Q: What does PBEsol give for a neutral N-site vacancy (V_{N}) in Sc₈CN₃S₃ (space group R3̄m, No. 166) (calculated in a cell of 30 atoms)?
A: The density of states within about 0.4 eV of the Fermi energy is 0.413 states/eV per atom.

Task: estimate the r²SCAN result for Mo substituting for Mn (Mo_{Mn}) in TiW₂Mn (space group P4/nmm, No. 129) (with 12.5% molybdenum).
Answer: density of states within about 0.4 eV of the Fermi energy 0.574 states/eV per atom

Q: What does HSE06 give for Y substituting for Ag (Y_{Ag}) in φ-AgIn₂ (space group I4/mcm, No. 140) (with 25% yttrium)?
A: The density of states within about 0.4 eV of the Fermi energy is 0.358 states/eV per atom.

Q: What does SCAN+rVV10 give for HfTiC (space group R3m, No. 160)?
A: The density of states within about 0.4 eV of the Fermi energy is 0.430 states/eV per atom.